Computed values

At the SevenNet-l3i5+D3(BJ) (machine-learned potential) level, Sr2HfSe4 in Pbam shows a lowest zone-centre optic mode frequency (negative when imaginary) of 13.30 cm^-1.